Simulation summary

## LaCu<sub>2</sub>GaGe [P4/nmm]
r²SCAN results
states at the Fermi level per eV per atom of its element (Ge 4p): 0.38

## KRu<sub>2</sub>O<sub>8</sub> [C2/m]
r²SCAN results
states at the Fermi level per eV per atom of its element (Ru 4d): 1.18
states at the Fermi level per eV per atom of its element (O 2p): 0.49

## Hg<sub>2</sub>NbF<sub>6</sub> [P-31m]
r²SCAN+rVV10 results
states at the Fermi level per eV per atom of its element (Hg 5d): 0.009
states at the Fermi level per eV per atom of its element (Nb 4d): 0.008
states at the Fermi level per eV per atom of its element (F 2p): 0.006

## Y<sub>6</sub>GaSn<sub>2</sub> [P-62m]
r²SCAN results
states at the Fermi level per eV per atom of its element (Y 4d): 0.52
states at the Fermi level per eV per atom of its element (Ga 4s): 0.013
states at the Fermi level per eV per atom of its element (Ga 4p): 0.12
states at the Fermi level per eV per atom of its element (Sn 5s): 0.005
states at the Fermi level per eV per atom of its element (Sn 5p): 0.13

## Pd<sub>4</sub>Au<sub>3</sub>Al<sub>2</sub> [C2/m]
r²SCAN results
states at the Fermi level per eV per atom of its element (Pd 4d): 0.23
states at the Fermi level per eV per atom of its element (Au 5d): 0.097
states at the Fermi level per eV per atom of its element (Al 3p): 0.34

## MgAl<sub>2</sub>Si<sub>2</sub> [P-3m1]
r²SCAN results
states at the Fermi level per eV per atom of its element (Al 3p): 0.052
states at the Fermi level per eV per atom of its element (Si 3p): 0.16

## HfWSi [Pnma]
r²SCAN results
states at the Fermi level per eV per atom of its element (Hf 5d): 0.43
states at the Fermi level per eV per atom of its element (W 5d): 0.50
states at the Fermi level per eV per atom of its element (Si 3p): 0.080

## Ag<sub>6</sub>Ga [R-3]
r²SCAN results
states at the Fermi level per eV per atom of its element (Ag 4d): 0.045
states at the Fermi level per eV per atom of its element (Ga 4s): 0.094
states at the Fermi level per eV per atom of its element (Ga 4p): 0.54